Computed values

intermetallic NiRu₂Pt₈ [C2/m] was studied in DFT (r2SCAN), where its magnetization equals 0.27 T and its spin polarization at EF equals 8 %.